Q: What does DFT (r2SCAN) give for Ti4Co7Ge6 (Im-3m)?
A: The vibrational entropy (50 K) is 26 J/(mol K), the vibrational entropy (100 K) is 122 J/(mol K), the vibrational entropy (200 K) is 323 J/(mol K), the vibrational entropy (298 K) is 471 J/(mol K), the vibrational entropy (600 K) is 753 J/(mol K) and the vibrational entropy (1000 K) is 966 J/(mol K).

Task: estimate the DFT (r2SCAN) result for ZnInGaS4 (I-4, No. 82).
Answer: vibrational entropy (50 K) 24.5 J/(mol K), vibrational entropy (100 K) 70.0 J/(mol K), vibrational entropy (200 K) 150.5 J/(mol K), vibrational entropy (298 K) 210.7 J/(mol K), vibrational entropy (600 K) 325.5 J/(mol K) and vibrational entropy (1000 K) 413.0 J/(mol K)

Measurements on WSi2 (I4/mmm) find a standard entropy of 63 J/(mol K) (single crystal).
Q: What does DFT (r2SCAN) give for tetragonal WSi2 (I4/mmm)?
A: The vibrational entropy (50 K) is 2.1 J/(mol K), the vibrational entropy (100 K) is 12.3 J/(mol K), the vibrational entropy (200 K) is 40.2 J/(mol K), the vibrational entropy (298 K) is 63.6 J/(mol K), the vibrational entropy (600 K) is 111.6 J/(mol K) and the vibrational entropy (1000 K) is 148.8 J/(mol K).

Task: estimate the DFT (r2SCAN) result for Ga2SeS2 (Imm2, No. 44).
Answer: vibrational entropy (50 K) 18.0 J/(mol K), vibrational entropy (100 K) 52.0 J/(mol K), vibrational entropy (200 K) 111.0 J/(mol K), vibrational entropy (298 K) 154.0 J/(mol K), vibrational entropy (600 K) 236.5 J/(mol K) and vibrational entropy (1000 K) 299.0 J/(mol K)